Computed values

| Crystal | Space group | Functional | Result |
|---|---|---|---|
| tetragonal TiSnO4 | I-4m2, no. 119 | r2SCAN meta-GGA | unit cell volume 152.2 Å³; number of formula units Z 2; volume per atom 12.68 Å³ |
| hexagonal LaNi4Cu | P-6m2, no. 187 | CHGNet 0.3.0 (machine-learned potential) | unit cell volume 86.72 Å³; number of atoms in the cell 6 |
| orthorhombic Mg2Pd3Ag | Cmmm, no. 65 | r2SCAN meta-GGA | unit cell volume (12 atoms) 189.1 Å³ |
| orthorhombic ZrTiNb2B8 | Cmmm, no. 65 | DFT (PBE) | unit cell volume 224.4 Å³; number of formula units Z 2 |
| spinel cadmium aluminum selenide | - | DFT-LDA | unit cell volume 1250 Å³; number of atoms in the cell 56 |
| MnPdCoPt5 | Pmm2 | PET-OMat-S (machine-learned potential) | unit cell volume (8 atoms) 118.5 Å³ |
| pyrite-type ruthenium disulfide | Pa-3, no. 205 | r2SCAN meta-GGA | unit cell volume 178.6 Å³; number of atoms in the cell 12 |
| rhombohedral LiCu3O2 | R-3m, no. 166 | SevenNet-l3i5 (machine-learned potential) | unit cell volume (hexagonal axes, 18 atoms) 234.8 Å³; volume per atom 13.04 Å³ |
| rhombohedral Ta3V3FeIr | R3, no. 146 | DFT (PBEsol) | unit cell volume (hexagonal axes, 24 atoms) 349.0 Å³ |
| orthorhombic ordered Sc0.5Ga0.5N | Pna21, no. 33 | PET-OMAD-S (machine-learned potential) | unit cell volume 202.2 Å³; number of atoms in the cell 16 |
| tetragonal LaPtGe | I41md, no. 109 | DFT (PBE) | unit cell volume (Z = 4) 280.2 Å³ |
| BaSrAu2Sb2 | P-6m2 | r2SCAN+rVV10 | unit cell volume 176.0 Å³; number of atoms in the cell 6; volume per atom 29.34 Å³ |